Calculated properties

| compound | symmetry | method | result |
|---|---|---|---|
| FeInO₃ | #167 | DFT (PBEsol) | cell volume (hexagonal axes, Z = 6) 305.5 Å³ |
| ordered AgRh₂Ir₃Sb₄Te₃.₅Se₄.₅ | #143 | r2SCAN+rVV10 | cell volume 769.0 Å³; number of atoms in the cell 36 |
| NbAgN₂ | #166 | PET-OMAD-S (machine-learned potential) | cell volume (hexagonal axes) 157.9 Å³; number of formula units Z 3; volume per atom 13.16 Å³ |
| In₂BPAs₂ | #44 | DFT (PBEsol) | cell volume (Z = 2) 260.5 Å³ |